First-principles data

compound & symmetry & functional & relative change in magnetic moment per unit volumetric strain, (dM/M)/(dV/V) & K [GPa] \\
\hline
CsEuF$_{3}$ & #221 & DFT (r2SCAN) & 0.01 & 45.9 \\